DFT results

V5S8 (C2/m, No. 12), inner-shell 2p electrons of V atoms, reference: vanadium, in space group 229 by r²SCAN -> initial-state component of the XPS chemical shift 0.66 eV